Formula  Symmetry  System  Functional  Result
KAcTe2  R-3m  -  r2SCAN+rVV10  barycentre of the filled part of the Te 5s band referenced to the valence band edge E<sub>v</sub> -9.42 eV; electron occupation of the 5p subshell per tellurium atom 4.7; barycentre of the filled part of the Te 5p band referenced to the valence band edge E<sub>v</sub> -1.04 eV
BiCrO<sub>6</sub>Te  #163  -  DFT (r2SCAN)  volume 12.8 Å³ per atom
α-Ga<sub>4</sub>GeO<sub>8</sub>  #12  vanadium atom occupying a Ge lattice site  r2SCAN, against HSE06's band edges  E<sub>C</sub> − E<sub>D</sub> 2.46 eV; defect acceptor level above the valence band edge 3.64 eV; ionisation energy of the defect's deepest level with respect to the closer band edge 1.79 eV
Sr4CaNb3O12  Im-3m  -  DFT (r2SCAN)  mean Bader basin volume V<sub>Bader</sub> of Sr 17.3 Å³; mean Bader basin volume V<sub>Bader</sub> of Ca 9.9 Å³; mean Bader basin volume V<sub>Bader</sub> of Nb 9.1 Å³; mean Bader basin volume V<sub>Bader</sub> of O 14.1 Å³